Ibam SiS2(100) on P63mc BeO(0001)A was studied in r2SCAN+rVV10 with HSE06 band edges, where its band offset VBM(SiS₂) − VBM(BeO) equals 3.69 eV and its band offset CBM(SiS₂) − CBM(BeO) equals -2.03 eV.
HfTa2N [P4/nmm] was studied in Eliashberg theory (on r2SCAN's linear response, with PBEsol's spin-orbit correction), where its γ (r2SCAN, with SOC correction if any) equals 8.59 mJ/(mol K²), its superconducting transition temperature from anisotropic Eliashberg theory in r2SCAN, including any correction for spin-orbit coupling equals 2.7 K, its electron-phonon coupling strength equals 0.596, its r2SCAN superconducting transition temperature from isotropic Eliashberg theory including any spin-orbit correction equals 2.3 K, its r2SCAN pairing gap variation over the Fermi surface, with spin-orbit correction if any equals 63 % and its defect-free London length λL calculated with r2SCAN, including the spin-orbit correction if any equals 56 nm.
Within r2SCAN+rVV10, Na₂TeBr₆ [R3̄, no. 148] is found to have a Vzz(Br) of 37.0 ×10²¹ V/m², a quadrupole asymmetry parameter for bromine of 0.04, a modulus of the bromine nuclear quadrupole coupling e²Qq/h of 276 MHz and a highest ν_NQR(Br) of 138 MHz.
a bilayer with MoSTe on top of W₀.₅Mo₀.₅S₂ was studied in HSE06 with r2SCAN's spin-orbit shift, where its calculated band gap Eg of W0.5Mo0.5S2 equals 2.05 eV and its calculated band gap Eg of MoSTe equals 1.49 eV.
FeCoNi₃ [Cmcm, no. 63] was studied in r2SCAN, where its atomic volume equals 11 A^3/atom.
K₂CeYO₄ [P2/m, no. 10] was studied in r2SCAN+U, where its electron effective mass at 8° from the normal to the ab plane equals 0.70 m_e and its me* perpendicular to that axis equals 0.86 m_e.
Within r2SCAN+U, Cu2ThO4 [I41/a] is found to have a shear elastic modulus of 63 GPa and an E-modulus of 169 GPa.
Within HSE06, InCrO₂ [R3̄m, no. 166] (biaxial ε∥ = +1.5%, (112̄0) plane) is found to have a maximum site-projected spin moment of 2.645 μ_B, an energy difference ΔE with respect to the unstrained lattice of 6.619 meV/atom and a mean biaxial stress (tension positive) of 5.441 GPa.
CuCoO₃ [R3̄, no. 148] was studied in r2SCAN+U (remark: without LO-TO splitting), where its highest phonon wavenumber at q = 0 (without LO–TO splitting) equals 631 cm-1.
The (023) surface plane of Ti₄AlN₂ [Cmcm, no. 63] was studied in r2SCAN, where its surface energy γ equals 2.1 J/m^2.
YRu₂GeAs [I4mm, no. 107] was studied in HSE03, where its atomic volume equals 17 A^3/atom.
MnFe₂Al₃ [Pmmm, no. 47] was studied in r2SCAN, where its maximum local magnetic moment equals 3.02 μ_B, its volume magnetization μ0M equals 0.00 T and its Fermi-level spin polarization magnitude equals 0.00 %.
ScIn3Se6 [R3] (on the lattice of ScIn3S6) was studied in PBEsol, where its wavenumber of the lowest-lying optical phonon at the Brillouin zone centre (negative if imaginary) equals 37.00 cm-1.
Pb3Sn2S3Te2 [R3m] was studied in BEEF-vdW, where its calculated electronic band gap equals 0.3 eV.
Within r2SCAN, Y₃Ir₃Al [Cmcm, no. 63] is found to have a plasma frequency of 2.90 eV, a root-mean-square Fermi velocity of 3.53 ×10⁵ m/s, a resistivity–mean free path product (ρλ) of 22.3 ×10⁻¹⁶ Ω m², a plasma frequency along the direction where it is lowest of 2.10 eV, a plasma frequency along the direction where it is highest of 3.86 eV and a ρλ along the most favorable axis of 13.7 ×10⁻¹⁶ Ω m².
The sulfur self-interstitial (Sᵢ) in GeS₂ [I4̄2d, no. 122] was studied in r2SCAN with HSE06 band edges (remark: further charges may be stable), where its zero-phonon line (ZPL) for electron capture at q = +1 equals 3.11 eV, its relaxation energy for electron capture in charge state +1 equals 0.44 eV, its mean energy of the phonons coupled to electron capture by a center of charge +1 equals 28 meV, its lower limit of the Huang-Rhys parameter for electron capture at q = +1 equals 15.9, its classical CC-diagram barrier to nonradiative electron trapping by a defect of charge +1 equals 4.05 eV and its luminescence peak if a centre of charge +1 captures an electron radiatively equals 2.67 eV.
Within r2SCAN, YPt₃P [I4mm, no. 107] is found to have an ε2 at 0.5 eV excluding the intraband (Drude) term of 22, an ε2 at 0.75 eV excluding the intraband (Drude) term of 29, an ε2 at 1 eV excluding the intraband (Drude) term of 43, an ε2 at 1.25 eV excluding the intraband (Drude) term of 30, an ε2 at 1.5 eV excluding the intraband (Drude) term of 26 and an ε2 at 2 eV excluding the intraband (Drude) term of 14.
InAlPSb [P4̄m2, no. 115] was studied in r2SCAN, where its electron effective mass m* equals 0.14 m_e.
MnNiZn2 [Fm-3m] was studied in r2SCAN, where its DOS at EF equals 0.36 per eV per atom.
Y3Au2In [P4/mmm] (+2% biaxial strain in the (100) plane, other dimensions held) was studied in HSE06, where its electronic density of states near the Fermi level (within about 0.2 eV) equals 0.461 states/eV per atom, its energy difference ΔE with respect to the unstrained lattice equals 10.86 meV/atom and its mean biaxial stress (tension positive) equals 3.421 GPa.
Sr substituting for La in MgLaCu2Al [I-4m2] (1 in 5) was studied in r2SCAN, where its length of lattice vector a equals 4.201 Å, its unit-cell parameter c equals 11.26 Å, its average bond length at the dopant site (16 nearest neighbors) equals 3.383 Å and its change in average atomic volume equals 0.459 %.
TaBeGa [C2/m, no. 12] was studied in r2SCAN, where its magnetic moment per atom equals 0.0 μ_B/atom.
Within PET-OMAD-S (machine-learned potential), VRh₂Pt [P4/mmm, no. 123] is found to have an E_f of -0.5 eV per atom.
Within LDA, U₂N₂Te [I4/mmm, no. 139] (+1.8% [100]/[001] shear strain) is found to have a magnetic moment per atom of 0.8 μ_B/atom.